{"compound": "ordered Ga0.5Al1.5Se3", "space_group": "P6, hexagonal", "system": "gap: HSE06, wavelength: 193, period: 100, width: 30, height: 150", "method": "r²SCAN with the gap of HSE06, with independent particles", "thin-film refractive index (n) at λ = 193 nm": 2.05, "optical constant k of the film at 193 nm": 1.20}